Calculated properties

RuNi3Ge2 in P4mm by PET-OMat-S (machine-learned potential) -> unit cell volume 77.18 Å³, number of formula units Z 1, volume per atom 12.86 Å³
Tl₂LaSr in P4/mmm by r²SCAN -> unit cell volume (4 atoms) 129.5 Å³
Mg₄SiGe₃N₈ in P1 by SevenNet-l3i5+D3(BJ) (machine-learned potential) -> unit cell volume (16 atoms) 184.1 Å³
LaCoNb2O7Cl in P4/mmm by PET-OMat-S (machine-learned potential) -> unit cell volume (12 atoms) 183.8 Å³
Sc2Zr3S7 in C2/m by PBEsol -> unit cell volume 469.0 Å³, number of atoms in the cell 24
YMn3Al4O12 in Im-3 by r2SCAN+rVV10 (remark: not the ground state) -> unit cell volume 365.8 Å³, number of formula units Z 2
Mn₂Na₆O₅ in P4₂/mnm by PBE+U -> unit cell volume (Z = 2) 419.9 Å³, volume per atom 16.15 Å³
ZnCuLa₄ in P4/mmm by PBEsol -> unit cell volume (6 atoms) 159.7 Å³, volume per atom 26.62 Å³
LiSiHF₆ in C2/c by r2SCAN+rVV10 -> unit cell volume 416.5 Å³, number of formula units Z 4
YCAt in C2/m by r2SCAN+D4 -> unit cell volume (12 atoms) 312.8 Å³
BiCu2Se3 in Cc by r2SCAN+rVV10 -> unit cell volume 564.0 Å³, number of atoms in the cell 24, volume per atom 23.50 Å³
SnPtBa in P6̄m2 by r²SCAN -> unit cell volume 90.43 Å³, number of formula units Z 1, volume per atom 30.14 Å³
Ba2CuO2Br2 in I4/mmm by r2SCAN+rVV10 -> unit cell volume (Z = 2) 299.2 Å³, volume per atom 21.37 Å³
TaPtTe3 in C2/m by r2SCAN+rVV10 -> unit cell volume (Z = 16) 2182 Å³
SnMg₂O₂Se₂ in Cm by SevenNet-l3i5 (machine-learned potential) -> unit cell volume (28 atoms) 626.4 Å³, volume per atom 22.37 Å³
Re₃VZr₂ in P6₃/mmc by PBE -> unit cell volume (Z = 2) 207.6 Å³, volume per atom 17.30 Å³